First-principles data

Formula & Space group & Functional & Remark & Result \\
\hline
MnPt & P4/mmm & LDA+SOC & - & net moment per formula unit 0.00 μB \\
CaBr2 & P-31m & r2SCAN+rVV10 & - & total magnetic moment 0.00 μB per formula unit \\
tetragonal Cu2BeGeS4 & I-4 & DFT (r2SCAN) & - & total magnetic moment per formula unit 0.00 μB \\
monoclinic CoRuGeSi & Pm & WC & another spin order may be lower & total spin moment 0.54 μB/formula unit \\
orthorhombic Mn2AlO4 & Imma & PBEsol+U & - & net moment per formula unit 0.01 μB \\
orthorhombic RbAgPu2Se4 & Cmcm & r2SCAN+rVV10 & - & magnetic moment 10.0 μB/formula unit \\
CeRu2Si2 & I4/mmm & DFT (r2SCAN) & - & magnetic moment per formula unit 0.97 μB \\
orthorhombic CaNiN2 & Amm2 & DFT (r2SCAN) & - & net moment 0.00 μB/formula unit \\
triclinic Na2AgCr2O8 & P-1 & r2SCAN+U & - & total magnetic moment 0.00 μB per formula unit \\
RbAlF4 & P4/mbm & r2SCAN+rVV10 & - & net moment 0.00 μB/formula unit \\
triclinic YMo2Fe5Co5 & P-1 & DFT (r2SCAN) & - & total spin moment per formula unit 19.92 μB \\
monoclinic GaAlO3 & C2/m & hybrid DFT (HSE06) & - & net magnetic moment 0.00 μB/formula unit \\
monoclinic AgMn14S14At & C2 & hybrid DFT (HSE06) & - & magnetic moment per formula unit 0.00 μB \\
monoclinic LiMgCd3P3 & Cm & r2SCANh & - & net magnetic moment per f.u. 0.00 Bohr magnetons \\
PbBiAsTe & Pmm2 & vdW-DF3-opt2 & - & magnetic moment per formula unit 0.00 μB \\
tetragonal Ti2Fe2RuIrGa2 & P-4m2 & DFT (r2SCAN) & - & magnetic moment 0.53 μB/formula unit \\